compound & symmetry & system & method & remark & result \\
\hline
Ca2Cu4GaGe3 & P-4m2 & - & DFT-r2SCAN & - & NN Cu–Ge separation 2.40 angstrom; NN Cu–Ga separation 2.47 angstrom; NN Ca–Ge separation 3.12 angstrom \\
Fm-3m BaF2(110) on P42/ncm AuBr(001) & - & - & r2SCAN+rVV10 & - & work of separation (WoS) 0.234 J/m²; shortest interatomic distance across the interface 2.98 angstrom; dipole-induced potential shift at the interface -0.167 eV \\
LiSn2SbTe4 & P2/m & - & r2SCAN+rVV10 & - & Te 5s PDOS per atom integrated over occupied states 1.8; centre of gravity of the occupied Te 5s states with respect to the Fermi energy -11.41 eV; Te 5p PDOS per atom integrated over occupied states 4.4; centre of gravity of the occupied Te 5p states with respect to the Fermi energy -2.87 eV \\
C10H10AgClN4O4S & P21212 & - & r2SCAN+rVV10 & - & Cl 3p PDOS per atom integrated over occupied states 1.4; occupied Cl 3p band centre relative to the VBM -8.02 eV \\
SnAs2O6F2 & P-3m1 & - & DFT-PBEsol & doubtful & hole conductivity effective mass (directional harmonic mean) 1.930 mₑ \\
Sr5La3Mn4W4O24 & P1 & - & r2SCAN+U & - & hole effective density of states (Nv) at room temperature 3.9e+20 cm^-3; energy separation to the next valence band of the same spin 0.03 eV; magnitude of the VBM offset between spin channels 0.44 eV \\
tantalum molybdenum carbide Ta4MoC4 & I4/m & - & DFT-r2SCAN & - & reflectance at 450 nm 50 %; reflectance at 550 nm 53 %; reflectance at 633 nm 55 %; reflectance at 650 nm 55 % \\
Fe2AlO4 spinel & - & (100) slab, half a layer of Fe2O4 termination above Al & DFT-r2SCAN & - & atom-projected moment m of the Fe atoms closest to the surface 3.47 μB \\
barium aluminum iridium oxide Ba2AlIr3O12 & R-3m & - & DFT-r2SCAN & - & g(EF) 0.11 per eV per atom \\
Ba5Nb4O15 (0001) [P-3m1] covered by LaSe (100) [Fm-3m] & - & - & r2SCAN+rVV10 & - & shortest interatomic distance across the interface 2.25 angstrom; dipole-induced potential shift at the interface 0.04 eV \\
magnesium iron chloride MgFe2Cl8 & C2/m & - & r2SCAN+U+rVV10 & Some of its fitted couplings may be false, so none of these values can be relied on & mean combined spin moment of each Fe atom and the polarization it induces 5 μB \\
Mn4NiAl5 & P4/mmm & - & PET-OMat-S (machine-learned potential) & - & C44 119.7 GPa; VRH Poisson's ratio 0.255; vL (polycrystal) 6.965 km/s; polycrystalline shear wave velocity 3.994 km/s; elastic Debye temperature θD 561.7 K \\
calcium bismuth oxide Ca2Bi2O7 & P-1 & - & DFT-PBEsol & without LO-TO splitting & highest phonon wavenumber at q = 0 (without LO–TO splitting) 661 cm-1 \\
intermetallic HfVMo & Imma & (110) slab & DFT-r2SCAN & - & vacuum work function 3.67 eV \\
Ag3F8 & P21/c & at 300 K & DFT-r2SCAN & - & median speed of heat-carrying phonons along the highest-κ direction 1.3 km/s; median heat-carrier lifetime in the most thermally conductive direction 3.4 ps \\
La2CoPd3As4 & P-4m2 & - & DFT-r2SCAN & - & net magnetic moment μ 0.00 μB/atom \\
intermetallic MgNbPd6 & P4/mmm & - & DFT-r2SCAN & - & abs(CQ) for Nb 4.93 MHz; highest nuclear quadrupole resonance frequency of niobium 0.822 MHz \\
intermetallic Mo2Ag2CuAl3 & P4mm & - & PBEsol+DMFT & - & largest paramagnetic-state d-shell local moment at long times 0.289 μB; largest instantaneous d-shell magnetic moment 1.834 μB; quasiparticle mass renormalisation 1.189 \\
orthorhombic NdCoO3 & - & - & r2SCAN+U shifted to the HSE06 gap & 4f levels left out & threshold energy for direct absorption of 1 per micrometer 3.01 eV; calculated absorption onset energy minus bandgap 0.11 eV; threshold energy for direct absorption of 10 per micrometer 3.22 eV; absorption coefficient at 589 nm from direct transitions 0.00 per μm; photovoltaic efficiency limit of a 0.5 μm film from direct optical transitions 4.6 % \\
intermetallic Sc3NiGa2Al3 & P-62m & - & DFT-r2SCAN & - & C11 200 GPa; C12 48.9 GPa; C13 64.1 GPa; C33 187 GPa; C44 104 GPa \\
Sc3IrSi3 & C2/m & - & DFT-r2SCAN & - & ε1 at 633 nm 6.6; imaginary relative permittivity (2nk) at 633 nm 14 \\
BiIn2WO8 & Cmmm & - & DFT-r2SCAN & - & mean Bi Bader volume 15.5 Å³; mean In Bader volume 11.6 Å³; mean W Bader volume 8.8 Å³; mean O Bader volume 13.6 Å³ \\
NbPtIn & F-43m & - & r2SCAN-L & - & atomic volume 20.5 A^3/atom \\
Ba2Ni(PO4)2 & P21/c & - & r2SCAN+U & - & pressure derivative of the band gap 45.3 meV/GPa; calculated ∂Eg/∂(ln V) -3.59 eV; calculated direct-gap volume deformation potential aV -3.59 eV; fractional change in magnetic moment per fractional change in volume -0.01; modulus of hydrostatic compression 79.2 GPa \\